Simulation summary

CaYCu4Si4 [P4/mmm] was studied in r²SCAN, where its states at the Fermi level equals 0.24 per eV per atom. ZrTiPt2Si2 [R3m] was studied in OFR2, where its volume equals 17.7 Å³ per atom. Within HSE, a vacant B site paired with an interstitial H atom in hexagonal boron nitride (remark: v_B can rearrange into a lower defect) is found to have a binding energy (positive if they attract) (v_B(-1) + H_i(+1) → v_B–H_i(0)) of 3.50 eV, a binding energy (positive if they attract) (v_B(-1) + H_i(0) → v_B–H_i(-1)) of 5.42 eV and a binding energy (positive if they attract) (v_B(-1) + H_i(-1) → v_B–H_i(-2)) of 4.26 eV. CaScMg6 [P-6m2] was studied in r²SCAN, where its field gradient Vzz (Ca) equals 0.68 ×10²¹ V/m², its field gradient's asymmetry (Ca) equals 0.00, its quadrupole coupling size (Ca) equals 0.666 MHz, its highest NQR line (Ca) equals 0.143 MHz, its field gradient Vzz (Sc) equals 1.48 ×10²¹ V/m² and its field gradient's asymmetry (Sc) equals 0.00. Within r²SCAN, Sc6C2NSe3 [No. 12] is found to have a mean Bader charge (Sc) of 1.74 e, a mean Bader charge (C) of -2.22 e, a mean Bader charge (N) of -1.95 e and a mean Bader charge (Se) of -1.35 e. Within r2SCAN with spin–orbit coupling, Ag5PS4Br2 [No. 38] is found to have a valence spin splitting of 7 meV, a conduction spin splitting of 0.00 meV and a conduction spin splitting coefficient α of 0.05 eV Å. Within r2SCAN with HSE06 band edges, a K/GaP (110) Schottky contact (remark: this method failed a lab check: a barrier's change between two contacts on one III–V crystal; this method failed a lab check: a barrier's change between two nitrides or other such compounds on Si or Ge) is found to have an electron barrier of 1.26 eV and a hole barrier of 0.975 eV. C4H12N2O10Se2V2 [No. 14] was studied in r2SCAN+rVV10, where its energy above hull equals 232 meV/atom, its cohesive energy equals 4.41 eV/atom and its density equals 2.88 g/cm³.